Computed values

We ran LAK on tetragonal FeNi2ZnN in No. 123 (remark: other calculations of this phase find no net moment) and found that its magnetic moment per formula unit is 2.80 μB.
When orthorhombic Zn3Ga8O3N8HF in No. 31 is calculated with HSE06+D3, the net magnetic moment is 0.00 μB per formula unit.